Simulation summary

Q: What does r2SCAN give for a Co interstitial defect (Co(i)) in Ti4N5 (titanium nitride) in I4/m?
A: The Co–host binding energy for a single guest atom is 0.42 eV, the relaxation volume Ω_rel of an interstitial cobalt atom is 2.1 Å3 and the total magnetic moment of the cell with one extra Co atom relative to the pristine cell is 2.98 μ_B.